Calculated properties

Formula & Space group & Method & Result \\
\hline
AlY$_{2}$Ge$_{3}$ & No. 62 & r²SCAN & root-mean-square Fermi speed ⟨v_F²⟩^(1/2) 4.60 10⁵ m/s \\
TiHgS$_{2}$ & No. 194 & r²SCAN & root-mean-square Fermi speed ⟨v_F²⟩^(1/2) 3.21 10⁵ m/s; plasma frequency for light polarized along a 2.11 eV; Drude plasma frequency for E ∥ b 2.11 eV; unscreened plasma frequency along c 1.23 eV \\